DFT results

- Co8NiIr (P3m1): DFT (r2SCAN) (remark: another spin order may be lower) total spin moment 15.26 μB/formula unit
- orthorhombic CaGaInO4 (No. 62): DFT (r2SCAN) total magnetic moment per formula unit 0.00 μB
- orthorhombic CdKSSbTe2 (No. 36): DFT (r2SCAN) total magnetic moment per formula unit 0.00 μB
- tetragonal Fe2NiPd (No. 123): LAK total magnetic moment 6.95 μB per formula unit
- monoclinic STe5 (No. 5): r2SCAN+rVV10 magnetic moment 0.00 μB/formula unit
- tetragonal Cs2I6W (No. 139): r2SCAN+rVV10 (remark: the magnetic order is undecided) net moment 0.00 μB/formula unit
- triclinic Hf4O11Zr2 (No. 2): DFT (r2SCAN) magnetic moment 0.00 μB/formula unit
- monoclinic Ge2RuSc2 (No. 12): DFT (r2SCAN) magnetic moment 0.00 μB/formula unit
- orthorhombic CdLi2Se4Si (No. 62): DFT (r2SCAN) total magnetic moment 0.00 μB per formula unit
- Cu2SiTe3 (Cc): hybrid DFT (HSE06) total magnetic moment 0.00 μB per formula unit
- CsPb26Se26Br (Fm-3m): HSEsol total spin moment 0.00 μB per formula unit
- trigonal F6Li2Te (No. 162): DFT (r2SCAN) net moment 0.00 μB/formula unit
- Li2H4TeO6 (P1): r2SCAN+D4 magnetic moment 0.00 μB/formula unit
- monoclinic FLi5O12V4 (No. 14): r2SCAN+rVV10 magnetic moment 0.00 μB per formula unit
- hexagonal C2Th3Tl (No. 194): DFT-PBEsol total magnetic moment 0.00 μB per formula unit
- cubic Cl6Fr2Nb (No. 225): r2SCAN+rVV10 magnetic moment per formula unit 1.00 μB
- tetragonal FNSr2 (No. 141): DFT (r2SCAN) total magnetic moment 0.00 μB per formula unit
- tetragonal Au4CeGa2 (No. 139): DFT (r2SCAN) (remark: the magnetic order is undecided) net moment 1.08 μB/formula unit
- tetragonal CuF6KNi (No. 129): DFT (r2SCAN) (remark: the magnetic order is undecided) total magnetic moment 0.00 μB per formula unit
- triclinic BaCuF8Zn2 (No. 2): DFT (r2SCAN) total spin moment per formula unit 1.00 μB
- orthorhombic Au5K3Tl (No. 74): DFT (r2SCAN) magnetic moment 0.00 μB per formula unit
- tetragonal Ba2CsN8Nb4 (No. 139): DFT (r2SCAN) net magnetisation per formula unit 0.00 μ_B
- monoclinic Ca5Fe4Mn4O24Sr3 (No. 8): r2SCAN+U total spin moment per formula unit 22.0 μB
- orthorhombic AuErRaSe3 (No. 63): r2SCAN+rVV10 (remark: 4f moments left out) magnetic moment 0.00 μB per formula unit